Computed values

Calculations on tetragonal Mg1 Pd6 Ta1 [P4/mmm] with DFT (r2SCAN) yield a volume per atom of 15 Å³/atom. Calculations on VCr5Ge2 [P-4m2] with DFT (r2SCAN) yield an interband part of Im ε(ω) at a photon energy of 0.5 eV of 48, an interband part of Im ε(ω) at a photon energy of 0.75 eV of 31, an interband part of Im ε(ω) at a photon energy of 1 eV of 31, an interband part of Im ε(ω) at a photon energy of 1.25 eV of 48, an interband part of Im ε(ω) at a photon energy of 1.5 eV of 48 and an interband part of Im ε(ω) at a photon energy of 2 eV of 40. Calculations on Sm on Hg's site in HgZn2Te3 [Cc] (in the growth that favours it most) with r2SCAN+rVV10 with HSE06 band edges (remark: further charges may be stable) yield a formation energy for EF in the middle of the band gap of 1.83 eV. Calculations on Li replacing Hg (Li_Hg) in tetragonal ordered Mg0.25Hg0.25Zn0.5S [I-42m] (in the growth limit that most favours this defect) with r2SCAN with HSE06 band edges (remark: further charges may be stable) yield a formation energy for EF in the middle of the band gap of 0.13 eV. Calculations on MgAgAs-type TmAuSn with DFT (r2SCAN) yield a formation enthalpy of -1.0 eV/atom. Calculations on orthorhombic Nd1 P1 S1 [Pnma] with hybrid DFT (HSE06) (remark: 4f levels left out) yield a calculated smallest direct gap of 1.21 eV. Calculations on Al replacing Mg (Al_Mg) in tetragonal ordered Mg0.25Hg0.25Cd0.5S [I-42m] (in the growth limit that most favours this defect) with r2SCAN+rVV10 with HSE06 band edges yield a formation energy for EF in the middle of the band gap of -0.45 eV. With DFT (r2SCAN), we obtain for triclinic Ir1 P3 Si3 [P1] a band gap pressure coefficient of -3.1 meV/GPa, a calculated dE_g/d ln V of 0.46 eV, a calculated derivative of the smallest direct gap with respect to ln V of -1.08 eV and a bulk modulus under hydrostatic loading of 145 GPa.